First-principles data

Nb6C2ON3 in Cm, biaxial ε_∥ = +2.4%, (001) plane by r²SCAN → volume 12.1 Å³/atom
CuScCl4 in I-4 by GGA-PBEsol → volume 26.4 Å³/atom
TaNbMn2 in Fm-3m by r²SCAN → volume 14.2 Å³/atom
NbSbSe4 in Cmc2_1 by r²SCAN+rVV10 → volume 24.1 Å³/atom